First-principles data

- copper zinc phosphide CuZnP [P3m1, #156]: r2SCAN meta-GGA unscreened plasma frequency 3.90 eV, root-mean-square Fermi velocity 7.27 ×10⁵ m/s, resistivity–mean free path product (ρλ) 23.6 ×10⁻¹⁶ Ω m², minimum plasma frequency 2.96 eV, maximum Drude plasma frequency 4.30 eV, resistivity–mean free path product along the best axis 19.6 ×10⁻¹⁶ Ω m²
- ordered MoTe1.5Se0.5 [P3m1, #156]: HSE06 + SOC intrinsic σ/τ along the a axis at 600 K 0.0013 ×10¹⁸ per Ω m s, intrinsic σ/τ along the a axis at 900 K 0.049 ×10¹⁸ per Ω m s, intrinsic electrical conductivity in the c direction divided by the relaxation time at 600 K 0.00015 ×10¹⁸ per Ω m s, intrinsic electrical conductivity in the c direction divided by the relaxation time at 900 K 0.0080 ×10¹⁸ per Ω m s
- gold aluminum germanide Au8Al2Ge [C2/m, #12]: r2SCAN meta-GGA CIE 1976 lightness 89, CIELAB red-green coordinate a* 1, b* value 4, CIELAB chroma 4
- Cr2F5 [C2/c]: r2SCAN meta-GGA calculated minimum direct energy gap 0.77 eV